First-principles data

## orthorhombic RuP2 [Cmc2_1, orthorhombic]
GGA-PBE results
net magnetic moment per f.u.: 0.00 μB

## monoclinic In2SrNa2O5 [Cm, monoclinic]
HSE results
net magnetic moment per f.u.: 0.00 μB

## Ag2RhSiSe5 [C2/m]
r2SCAN+rVV10 results
net magnetic moment per f.u.: 0.00 μB

## monoclinic OH2BrCl3 [Cm, monoclinic]
optB86b-vdW results
net magnetic moment per f.u.: 0.00 μB

## cubic CoFe7 [Im-3m, cubic]
LDA results
net magnetic moment per f.u.: 16.31 μB

## cubic FeMnNbSi [F-43m, cubic]
r²SCAN results
net magnetic moment per f.u.: 0.00 μB

## hexagonal Ga2Al3MnY3 [P-62m, hexagonal]
optPBE-vdW results
remark: another spin order may be lower
net magnetic moment per f.u.: 2.63 μB

## trigonal TcTlRbCl6 [P-31c, trigonal]
r2SCAN+rVV10 results
net magnetic moment per f.u.: 0.00 μB